1. TaOsFeZn (Imm2): DFT (r2SCAN) computed band-gap energy 0.00 eV
2. Mg2NbN3 (C2/c): hybrid DFT (HSE06) computed band-gap energy 2.31 eV
3. LaEuMn2O6 (P4/mmm): DFT (r2SCAN) computed band-gap energy 0.00 eV
4. ZrTa5Mo6 (Immm): DFT (r2SCAN) computed band-gap energy 0.00 eV
5. ZnScN (P3): DFT (r2SCAN) computed band-gap energy 0.00 eV
6. ordered Mg0.5Hg0.5SnO3 (R3): DD-RSH-CAM computed band-gap energy 3.61 eV
7. RhAuCu4 (Pmmm), -1.5% biaxial strain in the (001) plane: DFT-PBEsol computed band-gap energy 0.00 eV
8. ordered LiTiNiGa0.5Al0.5 (P-4m2): DFT (r2SCAN) computed band-gap energy 0.92 eV
9. SI2O6 (C2/c): GW (G0W0 from r2SCAN) computed band-gap energy 3.77 eV
10. zincblende zinc sulfide (F-43m): GW (G0W0 from r2SCAN) computed band-gap energy 3.74 eV [experiment: band gap = 3.6 eV (sphalerite)]
11. ordered Rb2Zn0.5Cd0.5Ge0.5Sn0.5 (Cm), ordered Cm structure with 100% unlike-atom pairs: hybrid DFT (HSE06) computed band-gap energy 0.80 eV
12. CoSb3 (Im-3), at 0.5 GPa: DFT-PBEsol computed band-gap energy 0.29 eV [experiment: CoSb3 (skutterudite, Im-3) at ambient pressure: band gap = 0.23 eV]
13. zirconium disulfide (ZrS2) (R-3m), +1% (0001) biaxial strain: evGW@r2SCAN computed band-gap energy 2.14 eV [experiment: unstrained ZrS2 (P-3m1): band gap = 1.82 eV]
14. Ca2MnI6 (P-31m): BLYP+SOC computed band-gap energy 1.59 eV
15. C3H5N3O8 (Cmc2_1), -0.5% (001) biaxial strain: HSE06+D3(BJ) computed band-gap energy 5.60 eV
16. hexagonal ZrO (P-62m): hybrid DFT (HSE06) computed band-gap energy 0.00 eV